Calculated properties

RbNaZn2P2 [P-3m1], Mg on Na's site, in the growth that favours it most / r2SCAN with HSE06 band edges (remark: further charges may be stable) / defect formation energy of the +1 charge state for E_F at the valence band edge: -0.07 eV / defect formation energy of the 0 charge state for E_F at the valence band edge: 1.52 eV
Ag2GeSiS4 [Pmn21] / r²SCAN (remark: signs depend on the cell's orientation) / bare electronic contribution to r51: 0.97 pm/V / bare electronic contribution to r13: 0.74 pm/V / bare electronic contribution to r42: 0.61 pm/V / bare electronic contribution to r33: -1.62 pm/V / bare electronic contribution to r23: 0.71 pm/V
Al1 Pd1 Rh2 [P4/mmm] / MACE-MPA-0 (machine-learned potential) / lowest zone-center optical phonon frequency (negative if imaginary): 92.12 1/cm
As2 U1 [P4/nmm] / AM05 / formation enthalpy: -0.6 eV/atom; vs experiment: formation enthalpy -251 kJ/mol (298 K)
Er-211 (BaEr2CuO5) / HSE06 (remark: 4f moments left out) / largest absolute integrated magnetization in any Cu atomic sphere: 0.71 μ_B
(01-12) α-Ti2O3 surface, terminated by O over Ti / r²SCAN / E_surf: 1.3 J/m2
Ni1 Sc2 [Fd-3m] / r²SCAN / NN Sc–Ni separation: 2.62 Å
O4 Te1 Zn1 [P21/c] / r²SCAN / formation enthalpy: -1.3 eV/atom
Co2 Ge3 Zr3 [Cmcm] / r²SCAN / main component V_zz of the EFG tensor at Co: 4.32 ×10²¹ V/m² / Co-site field-gradient asymmetry parameter: 0.86 / magnitude of the Co quadrupole coupling constant: 43.9 MHz / frequency of the uppermost Co NQR line: 8.66 MHz
KAuS5 [Ibam], (010) surface, ending in half a plane of K over AuS2 / r²SCAN / height of occupied surface states above the valence-band maximum (VBM): 0.18 eV / average surface stress (f_xx + f_yy)/2 (positive in tension): -0.1 N/m
Ag1 Ca1 Sb1 [P63mc] / r2SCAN+rVV10 / shear modulus: 33.6 GPa / Young's modulus: 84.6 GPa / transverse contraction ratio: 0.26 / calculated density: 6.08 g/cc / K: 56.1 GPa / universal anisotropy: 0.21
Cs3CaF7 [Cm] / r2SCAN shifted to the HSE06 gap / 589 nm refractive index along an indicatrix axis inclined at 24° to a: 1.42 / refractive index along the b axis at 589 nm: 1.44 / refractive index at 589 nm at 62° to the c axis: 1.66
Ba2 O6 Ta1 Zn1 [Fm-3m] / r²SCAN / volume per atom: 14 A^3/atom
TiRuCoGa [F-43m], at 8 GPa / HSE06 / lowest zone-center optical phonon frequency (negative if imaginary): 246.7 1/cm
Al3 Ta2 Zn3 [Pmmm] / r²SCAN / ε′(633 nm): 4.9 / Im(ε) at 633 nm: 16
W3Mo4 [I4/mmm] / r²SCAN / plasma frequency: 7.37 eV / Fermi velocity v_F (rms): 8.37 ×10⁵ m/s / resistivity–mean free path product (ρλ): 8.23 ×10⁻¹⁶ Ω m² / smallest principal plasma frequency: 7.33 eV / plasma frequency along the direction where it is highest: 7.46 eV / figure of merit ρλ along the optimal transport axis: 7.90 ×10⁻¹⁶ Ω m²
C12H6N2S3 [P-1] / r2SCAN+rVV10 / formation enthalpy: 0.1 eV/atom
Y5NiZn4 [P4/mmm] / r²SCAN / plasma frequency: 3.67 eV / Fermi velocity v_F (rms): 3.78 ×10⁵ m/s / resistivity–mean free path product (ρλ): 15.0 ×10⁻¹⁶ Ω m² / smallest principal plasma frequency: 3.10 eV / plasma frequency along the direction where it is highest: 3.93 eV / figure of merit ρλ along the optimal transport axis: 13.4 ×10⁻¹⁶ Ω m²
monazite-type CaSeO4 / r²SCAN / mean Bader charge on calcium atoms: 1.69 e / mean Bader charge on selenium atoms: 2.98 e / mean Bader charge on oxygen atoms: -1.17 e
Ni14 Ta1 V1 [P4/mmm] / r²SCAN / Ta 5d partial density of states at the Fermi level per eV per Ta atom: 0.20 / V 3d partial density of states at the Fermi level per eV per V atom: 0.70 / Ni 3d partial density of states at the Fermi level per eV per Ni atom: 0.85
Co2 Fe4 Ni5 Pt5 [Amm2], gallium atom occupying a platinum lattice site (Ga_Pt) (next to 2 Co, 4 Fe, 2 Ni and 4 Pt), 1 of 10 replaced / r²SCAN / ΔE_sub: -0.3 eV
SiSe [Cmc21], sheet, 1 layer / rVV10 / cleavage energy: 0.4 J/m2
HfTiS6 [Pm] / r2SCAN+rVV10 / magnitude of the Ti quadrupole coupling constant: 4.26 MHz / frequency of the uppermost Ti NQR line: 0.841 MHz
Ca4 Pd2 Pt1 [R-3m] / r²SCAN (remark: metallic, and in good metals electrons carry most of the heat) / B/G ratio: 2.19 / P-wave velocity V_P: 3.74 km s⁻¹ / shear sound velocity: 1.99 km s⁻¹ / average sound velocity: 2.23 km s⁻¹ / characteristic Debye temperature Θ: 228 K / minimum lattice thermal conductivity: 0.51 W/(m·K)
C1 Ga6 Nb10 [P-31m] / r²SCAN / u_rms of Nb along c at 298 K: 0.066 Å / rms displacement of Nb perpendicular to c at 298 K: 0.062 Å / u_rms of Ga along c at 298 K: 0.083 Å / rms displacement of Ga perpendicular to c at 298 K: 0.062 Å / u_rms of C along c at 298 K: 0.072 Å / rms displacement of C perpendicular to c at 298 K: 0.068 Å
Al2 Cu1 La1 Rh1 [P4/nmm] / r²SCAN / CIELAB lightness L*: 80 / CIELAB a* (+ red, − green): 0.00 / CIELAB b*: 5 / C*: 5
BaRhZnGa2 [P4/mmm] / r²SCAN / average Bader volume per Ba atom: 27.8 Å^3 / average Bader volume per Rh atom: 22.2 Å^3 / average Bader volume per Zn atom: 19.9 Å^3 / average Bader volume per Ga atom: 21.7 Å^3
Ni3Sn electrode on amorphous ZrO2 / r²SCAN (remark: a learned potential made the glass; this method failed a lab check: effective work function on HfO₂) / effective metal work function: 4.283 eV
Co3 Cu1 O16 P4 [Pm] / r2SCAN+U shifted to the HSE06 gap / theoretical absorption onset energy minus bandgap: 0.04 eV / absorption threshold for vertical transitions at α = 10 μm⁻¹: 1.92 eV / direct contribution to the absorption coefficient at 589 nm: 7.7 per μm / ideal PCE at 0.5 μm absorber thickness (direct transitions only): 27.8 %
Ga4SbAs3 [P-43m] / r2SCAN+rVV10 / As-site field-gradient asymmetry parameter: 0.00 / magnitude of the As quadrupole coupling constant: 19.5 MHz / frequency of the uppermost As NQR line: 9.73 MHz
C20H17NO8S2 [P1] / HSE06 / theoretical smallest direct gap: 3.68 eV / bandgap calculated with spin–orbit coupling (SOC): 3.64 eV
Al1 Cl4 I3 [Pmn21] / r2SCAN+rVV10 / volume per atom: 35 A^3/atom